Simulation summary

r²SCAN predicts that intermetallic NiRhCu<sub>6</sub> (P4/mmm) has an interband ε2 (3 eV) of 11 and an interband ε2 (5 eV) of 6.8.
r2SCAN+D3(BJ)-ATM predicts that In<sub>7</sub>PAs<sub>6</sub> (R3m) (at 4 gigapascals) has a volume of 26.2 Å³/atom.
r2SCAN+U gives CaCoSi<sub>4</sub>O<sub>10</sub> (Ccce) (remark: without LO-TO splitting) a top optical phonon of 1287 cm-1.
r²SCAN predicts that HfTi<sub>2</sub>S (hafnium titanium sulfide) (Cmcm) has an electrons per atom (filled shells, Hf 5d) of 3.2, a band centre from the Fermi level (filled shells, Hf 5d) of -2.05 eV, an electrons per atom (filled shells, Ti 3d) of 3.0, a band centre from the Fermi level (filled shells, Ti 3d) of -1.56 eV, an electrons per atom (filled shells, S 3p) of 4.4 and a band centre from the Fermi level (filled shells, S 3p) of -6.46 eV.